TiNiCu₂ in I4/mmm, tetragonal
functional: r2SCAN
magnetic moment: 0.00 μB/atom

β-SiB₃, substitutional germanium impurity at the silicon site (Ge_Si), Wyckoff position 8i (0.23, 0.25, 0.56), at the chemical potential limit that most favours the defect
functional: r2SCAN with HSE06 band edges
formation energy with Fermi level in mid gap: 0.06 eV